Computed values

According to r²SCAN, tetragonal Ca<sub>2</sub>Rh<sub>4</sub>GeSb<sub>3</sub> in No. 115 has an interband contribution to ε<sub>2</sub> at 3 eV of 6.7 and an interband contribution to ε<sub>2</sub> at 5 eV of 6.5.

According to r²SCAN, CaRh4Si3 in P4/mmm has an interband contribution to ε<sub>2</sub> at 3 eV of 11 and an interband contribution to ε<sub>2</sub> at 5 eV of 7.0.

According to r²SCAN, Mn7Co in Im-3m has an interband contribution to ε<sub>2</sub> at 3 eV of 13 and an interband contribution to ε<sub>2</sub> at 5 eV of 8.6.

According to r2SCAN+rVV10, tetragonal La<sub>4</sub>AsS<sub>3</sub> in No. 139 has an interband contribution to ε<sub>2</sub> at 3 eV of 3.6 and an interband contribution to ε<sub>2</sub> at 5 eV of 5.0.

At the r²SCAN level, orthorhombic Y<sub>4</sub>Mg<sub>2</sub>C in No. 65 shows an interband contribution to ε<sub>2</sub> at 3 eV of 11 and an interband contribution to ε<sub>2</sub> at 5 eV of 4.5.

At the r²SCAN level, tetragonal SrCd<sub>2</sub>Ge<sub>2</sub> in No. 139 shows an interband contribution to ε<sub>2</sub> at 3 eV of 16 and an interband contribution to ε<sub>2</sub> at 5 eV of 6.1.

At the r²SCAN level, cubic TaNiIrZn in No. 216 shows an interband contribution to ε<sub>2</sub> at 3 eV of 21 and an interband contribution to ε<sub>2</sub> at 5 eV of 11.

At the r²SCAN level, Zr4Rh3Pd in Pm shows an interband contribution to ε<sub>2</sub> at 3 eV of 18 and an interband contribution to ε<sub>2</sub> at 5 eV of 13.

At the r²SCAN level, orthorhombic Ca<sub>2</sub>Pd<sub>3</sub>Si<sub>5</sub> in No. 72 shows an interband contribution to ε<sub>2</sub> at 3 eV of 10 and an interband contribution to ε<sub>2</sub> at 5 eV of 7.9.

At the r²SCAN level, cubic LaYGa<sub>2</sub> in No. 225 shows an interband contribution to ε<sub>2</sub> at 0.5 eV of 4.1, an interband contribution to ε<sub>2</sub> at 0.75 eV of 15, an interband contribution to ε<sub>2</sub> at 1 eV of 25, an interband contribution to ε<sub>2</sub> at 1.25 eV of 54, an interband contribution to ε<sub>2</sub> at 1.5 eV of 44 and an interband contribution to ε<sub>2</sub> at 2 eV of 27.

According to r²SCAN, monoclinic PtAu<sub>2</sub>Sn<sub>2</sub>Bi<sub>2</sub> in No. 12 has an interband contribution to ε<sub>2</sub> at 0.5 eV of 102, an interband contribution to ε<sub>2</sub> at 0.75 eV of 89, an interband contribution to ε<sub>2</sub> at 1 eV of 69, an interband contribution to ε<sub>2</sub> at 1.25 eV of 45, an interband contribution to ε<sub>2</sub> at 1.5 eV of 33 and an interband contribution to ε<sub>2</sub> at 2 eV of 20.

At the r²SCAN level, rhombohedral Zr<sub>4</sub>C<sub>2</sub>Te in No. 166 shows an interband contribution to ε<sub>2</sub> at 3 eV of 10 and an interband contribution to ε<sub>2</sub> at 5 eV of 11.

According to r²SCAN, tetragonal Mn<sub>2</sub>WAl in No. 123 has an interband contribution to ε<sub>2</sub> at 0.5 eV of 89, an interband contribution to ε<sub>2</sub> at 0.75 eV of 47, an interband contribution to ε<sub>2</sub> at 1 eV of 47, an interband contribution to ε<sub>2</sub> at 1.25 eV of 44, an interband contribution to ε<sub>2</sub> at 1.5 eV of 35 and an interband contribution to ε<sub>2</sub> at 2 eV of 25.

According to r²SCAN, SrRh6B4 in P6/mmm has an interband contribution to ε<sub>2</sub> at 0.5 eV of 17, an interband contribution to ε<sub>2</sub> at 0.75 eV of 16, an interband contribution to ε<sub>2</sub> at 1 eV of 16, an interband contribution to ε<sub>2</sub> at 1.25 eV of 23, an interband contribution to ε<sub>2</sub> at 1.5 eV of 27 and an interband contribution to ε<sub>2</sub> at 2 eV of 15.

According to r²SCAN, tetragonal YZn<sub>2</sub>Sn in No. 123 has an interband contribution to ε<sub>2</sub> at 0.5 eV of 20, an interband contribution to ε<sub>2</sub> at 0.75 eV of 20, an interband contribution to ε<sub>2</sub> at 1 eV of 26, an interband contribution to ε<sub>2</sub> at 1.25 eV of 37, an interband contribution to ε<sub>2</sub> at 1.5 eV of 38 and an interband contribution to ε<sub>2</sub> at 2 eV of 31.

At the r²SCAN level, rhombohedral CaPd<sub>2</sub>Pt in No. 166 shows an interband contribution to ε<sub>2</sub> at 0.5 eV of 64, an interband contribution to ε<sub>2</sub> at 0.75 eV of 56, an interband contribution to ε<sub>2</sub> at 1 eV of 55, an interband contribution to ε<sub>2</sub> at 1.25 eV of 36, an interband contribution to ε<sub>2</sub> at 1.5 eV of 26 and an interband contribution to ε<sub>2</sub> at 2 eV of 19.

According to r²SCAN, tetragonal Ba<sub>2</sub>Zn<sub>3</sub>Ga<sub>4</sub>Sn in No. 115 has an interband contribution to ε<sub>2</sub> at 0.5 eV of 72, an interband contribution to ε<sub>2</sub> at 0.75 eV of 34, an interband contribution to ε<sub>2</sub> at 1 eV of 20, an interband contribution to ε<sub>2</sub> at 1.25 eV of 18, an interband contribution to ε<sub>2</sub> at 1.5 eV of 19 and an interband contribution to ε<sub>2</sub> at 2 eV of 24.

According to r²SCAN, monoclinic Ba<sub>2</sub>Ir<sub>2</sub>Ga<sub>2</sub>B in No. 12 has an interband contribution to ε<sub>2</sub> at 0.5 eV of 24, an interband contribution to ε<sub>2</sub> at 0.75 eV of 18, an interband contribution to ε<sub>2</sub> at 1 eV of 17, an interband contribution to ε<sub>2</sub> at 1.25 eV of 14, an interband contribution to ε<sub>2</sub> at 1.5 eV of 11 and an interband contribution to ε<sub>2</sub> at 2 eV of 13.

According to r²SCAN, BaMg4Au in Pmma has an interband contribution to ε<sub>2</sub> at 0.5 eV of 71, an interband contribution to ε<sub>2</sub> at 0.75 eV of 43, an interband contribution to ε<sub>2</sub> at 1 eV of 32, an interband contribution to ε<sub>2</sub> at 1.25 eV of 26, an interband contribution to ε<sub>2</sub> at 1.5 eV of 24 and an interband contribution to ε<sub>2</sub> at 2 eV of 15.

According to r²SCAN, CrMnNiGa in F-43m has an interband contribution to ε<sub>2</sub> at 3 eV of 11 and an interband contribution to ε<sub>2</sub> at 5 eV of 7.4.

At the r²SCAN level, orthorhombic Ca<sub>2</sub>In<sub>5</sub>Bi in No. 55 shows an interband contribution to ε<sub>2</sub> at 0.5 eV of 144, an interband contribution to ε<sub>2</sub> at 0.75 eV of 74, an interband contribution to ε<sub>2</sub> at 1 eV of 50, an interband contribution to ε<sub>2</sub> at 1.25 eV of 34, an interband contribution to ε<sub>2</sub> at 1.5 eV of 26 and an interband contribution to ε<sub>2</sub> at 2 eV of 15.

According to r²SCAN, BaSrCa4 in F-43m has an interband contribution to ε<sub>2</sub> at 3 eV of 1.2 and an interband contribution to ε<sub>2</sub> at 5 eV of 2.7.

According to r²SCAN, rhombohedral Pd<sub>2</sub>CuAu in No. 166 has an interband contribution to ε<sub>2</sub> at 0.5 eV of 42, an interband contribution to ε<sub>2</sub> at 0.75 eV of 38, an interband contribution to ε<sub>2</sub> at 1 eV of 31, an interband contribution to ε<sub>2</sub> at 1.25 eV of 29, an interband contribution to ε<sub>2</sub> at 1.5 eV of 26 and an interband contribution to ε<sub>2</sub> at 2 eV of 18.

At the r²SCAN level, orthorhombic Y<sub>3</sub>PdCu<sub>2</sub> in No. 65 shows an interband contribution to ε<sub>2</sub> at 3 eV of 5.9 and an interband contribution to ε<sub>2</sub> at 5 eV of 9.9.